DFT results

Task: estimate the r²SCAN result for Pt3MnSr2Si4 [P-4m2].
Answer: N(E) within ~0.4 eV of EF 0.426 states/eV per atom, spin polarization P close to the Fermi level 0.39 % and maximum local spin moment 3.524 μB

Q: What does rev-vdW-DF2 give for vanadium incorporated on the Ta sublattice in SnTaHfSe6 [P3m1] (1 out of 4) (remark: doubtful: the average over energy may be far from the value at the Fermi level itself, and can even change the other way)?
A: The N(E) within ~0.4 eV of EF is 0.256 states/eV per atom and the spin polarization P close to the Fermi level is 22.38 %.